Sr-Ag-Al compound Sr2Ag4Al3 (Fmmm, no. 69)
functional: r2SCAN meta-GGA
states at the Fermi level: 0.43 per eV per atom

Mn-Ir compound Mn2Ir (Cmcm, no. 63)
functional: r2SCAN meta-GGA
remark: without LO-TO splitting
highest zone-center phonon: 259 cm⁻¹

Ba2ThS4 (barium thorium sulfide) (Pbam, no. 55)
functional: r2SCAN+rVV10
hole mass (along b): 1.8 m_e
hole mass (along c): 2.5 m_e
hole mass (along a): 3.1 m_e

Mg-Ag-Ga compound Mg2AgGa2 (P4/mbm, no. 127)
functional: r2SCAN meta-GGA
electrons per atom (filled shells, Ag 4d): 9.7
band centre from the Fermi level (filled shells, Ag 4d): -5.42 eV
electrons per atom (filled shells, Ga 4s): 1.4
band centre from the Fermi level (filled shells, Ga 4s): -6.56 eV
electrons per atom (filled shells, Ga 4p): 3.1
band centre from the Fermi level (filled shells, Ga 4p): -2.91 eV